Calculated properties

InPt6La2B [No. 166] was studied in r2SCAN, where its mean interband ε2 from 800 to 2500 nm equals 42.
Within HSE06, C incorporated on the As sublattice paired with Si incorporated on the Al sublattice in cubic AlAs (remark: shallow levels aren't counted) is found to have an only stable charge of 0 e.
Within r²SCAN with HSE06 band edges, a Ta5B6/GaN(10-10) stack (remark: this method failed its lab check) is found to have an electron barrier of 1.05 eV and a hole barrier of 2.10 eV.
the Ga(111)/LaCuO2(11-20) interface was studied in r²SCAN+rVV10, where its shortest distance across equals 1.98 Å and its interface dipole equals 2.14 eV.
Y6MgAl5 [Cmmm] was studied in r2SCAN, where its volume equals 23.9 Å³/atom.
Within HSE06, a H interstitial in MoSeS [No. 187] is found to have a transition level above valence band (+1/0) of 0.93 eV and a transition level below conduction band (+1/0) of 0.06 eV.
SnMg2Tl3Cl9 [No. 164] was studied in HSE06, where its theoretical band gap equals 3.89 eV.
Within r²SCAN+rVV10, Tb(HSeO3)(SeO3)·2H2O [No. 19] (remark: 4f levels left out) is found to have an energy above hull of 0.0 meV/atom and a density of 4.14 g/cm³.
In3Pt2NiLa3 [No. 189] was studied in r2SCAN, where its plasma energy equals 3.3 eV, its root mean square Fermi speed equals 0.30 ×10⁶ m/s, its coupling weighted logarithmic mean phonon energy equals 10 meV, its coupling weighted root mean square phonon energy equals 12 meV, its lambda times mean square phonon energy equals 120 meV² and its phonon energy below which half of lambda lies equals 11 meV.
Within r²SCAN+rVV10 shifted to the HSE06 gap, C18H14N2O5 [No. 36] is found to have an onset of direct absorption at 1 per μm of 3.50 eV, a theoretical onset above band gap of 0.03 eV, an onset of direct absorption at 10 per μm of 3.54 eV, a direct absorption at 589 nm of 0.00 per μm and an efficiency of an ideal solar cell 0.5 μm thick by direct absorption of 1.3 %.
Holes in ThGeS [No. 139] was studied in r²SCAN with spin–orbit coupling (remark: The undoped crystal's own electrons and holes change the coefficient by 10 μV/K or more up to 10²¹ per cm³ at 300 K, up to 10²¹ at 600 K and up to 10²¹ at 900 K, and the second set's often at heavier doping and lower temperature too. Those values hang on the overlap, and on giving electrons and holes the same relaxation time. r2SCAN can close a real gap. HSE06 gives these bands no gap), where its Seebeck coefficient at 300 K (doping 1e+19 per cm³) equals 35 μV/K.
Within r2SCAN, Cu incorporated on the Te sublattice (site 4 of 5) in In7Te10 [No. 155] (1/20 substitution) is found to have a lattice constant a of 15.04 Å, a lattice constant c of 19.27 Å, a mean distance from the doped site to its 3 nearest neighbours of 2.705 Å and a change in volume per atom of -4.855 %.